Calculations on Fe2Zr3Sc2 (C2/m) with r²SCAN yield an energy above hull of 109 meV/atom, a cohesive energy of 4.91 eV/atom, a states at Fermi level of 0.80 per eV per atom, an unenhanced Sommerfeld coefficient of 13.23 mJ/(mol K²) and a density of 5.68 g/cm³.

With r²SCAN, we obtain for Ga4Cu3Sc2 (Cmce) an energy above hull of 41 meV/atom, a cohesive energy of 3.88 eV/atom, a states at Fermi level of 0.54 per eV per atom, an unenhanced Sommerfeld coefficient of 11.43 mJ/(mol K²) and a density of 6.64 g/cm³.

Calculations on Zn11Hf3 (Immm) with r²SCAN yield an energy above hull of 14 meV/atom, a cohesive energy of 2.73 eV/atom, a states at Fermi level of 0.41 per eV per atom, an unenhanced Sommerfeld coefficient of 13.4 mJ/(mol K²), a density of 9.61 g/cm³ and a formation energy with spin-orbit coupling of -0.207 eV/atom.

With r²SCAN, we obtain for Ca4PdCu (C2/c) an energy above hull of 58 meV/atom, a cohesive energy of 2.98 eV/atom, a states at Fermi level of 0.55 per eV per atom, an unenhanced Sommerfeld coefficient of 7.80 mJ/(mol K²) and a density of 3.14 g/cm³.

Calculations on Zn2RhLa3 (P4/mmm) with PBEsol+DMFT yield an electronic heat capacity coefficient γ of 12.966 mJ/(mol K²).

Calculations on Mn3LiRb4F12 (Im-3m) with r2SCAN+U yield an energy above hull of 16 meV/atom, a states at Fermi level of 0.20 per eV per atom, an unenhanced Sommerfeld coefficient of 9.2 mJ/(mol K²) and a density of 4.25 g/cm³.

With PBEsol+DMFT, we obtain for RuAg3F7 (Cm) an electronic heat capacity coefficient γ of 47.70 mJ/(mol K²).

Calculations on MoHf2SiC4 (P3m1) (+2.25% [1-100] uniaxial strain, lateral dimensions fixed) with PBEsol+DMFT yield an electronic heat capacity coefficient γ of 5.856 mJ/(mol K²).

With r²SCAN, we obtain for AgCuLa (C2/m) an energy above hull of 22 meV/atom, a cohesive energy of 3.79 eV/atom, a states at Fermi level of 0.63 per eV per atom, an unenhanced Sommerfeld coefficient of 4.50 mJ/(mol K²) and a density of 7.80 g/cm³.

With r2SCAN+rVV10, we obtain for TaNb2Te4Se2 (P3m1) an energy above hull of 40 meV/atom, a cohesive energy of 4.78 eV/atom, a states at Fermi level of 0.36 per eV per atom, an unenhanced Sommerfeld coefficient of 7.56 mJ/(mol K²), a density of 7.18 g/cm³ and a formation energy with spin-orbit coupling of -0.633 eV/atom.

Calculations on Pt2Pd4Ni (Cmmm) with r²SCAN yield an energy above hull of 75 meV/atom, a cohesive energy of 4.62 eV/atom, a states at Fermi level of 1.10 per eV per atom, an unenhanced Sommerfeld coefficient of 18.06 mJ/(mol K²), a density of 14.16 g/cm³ and a formation energy with spin-orbit coupling of 0.006 eV/atom.

Calculations on Nb2HfTe6 (P-31m) with PBEsol+DMFT yield an electronic heat capacity coefficient γ of 15.525 mJ/(mol K²).